Computed values

[r²SCAN] Cu5Sn4 with nickel occupying 7 out of 15 copper sites: relative volume change upon formation from the pure elements = -9.42 %, formation energy = -0.169 eV/atom, energy relative to the lowest-energy decomposition products = -0.0083 eV/atom
[r²SCAN] cubic Zn6Ru in Fm-3m: energy above hull (E_hull) = 0.0 meV per atom, E_coh = 2.32 eV per atom, electronic density of states at the Fermi level N(EF) = 0.41 per eV per atom, bare linear specific-heat coefficient γb = 6.79 mJ/(mol K²), density = 7.86 g/cm3
[PBEsol+DMFT] cubic Nb in Fd-3m: γel = 2.458 mJ/(mol K²) [experimental value: Nb (bcc, Im-3m): Sommerfeld coefficient = 7.79 mJ/(mol K²)]
[r²SCAN+rVV10] rhombohedral Np3InK4S8 in R-3m: energy above hull (E_hull) = 30 meV per atom, E_coh = 4.57 eV per atom, electronic density of states at the Fermi level N(EF) = 0.16 per eV per atom, bare linear specific-heat coefficient γb = 6.2 mJ/(mol K²), density = 4.88 g/cm3, heat of formation with spin-orbit effects included = -1.678 eV per atom
[r²SCAN] tetragonal Pt5Ru4V4 in I4/m: energy above hull (E_hull) = 105 meV per atom, E_coh = 5.91 eV per atom, electronic density of states at the Fermi level N(EF) = 0.77 per eV per atom, bare linear specific-heat coefficient γb = 23.4 mJ/(mol K²), density = 14.33 g/cm3, heat of formation with spin-orbit effects included = -0.347 eV per atom
[r²SCAN] rhombohedral AgMg16Ba2 in R3m: energy above hull (E_hull) = 28 meV per atom, E_coh = 1.87 eV per atom, electronic density of states at the Fermi level N(EF) = 0.52 per eV per atom, bare linear specific-heat coefficient γb = 23.4 mJ/(mol K²), density = 2.58 g/cm3
[PBEsol+DMFT] orthorhombic Ni2FeTa in Amm2: γel = 18.884 mJ/(mol K²)
[a learned potential, harmonic, at constant volume, without any electrons' part, on a structure that the potential relaxed and DFT didn't] monoclinic Ir7NiSi4 in Pm: harmonic heat capacity at 298 K by a learned potential = 272 J/(mol K)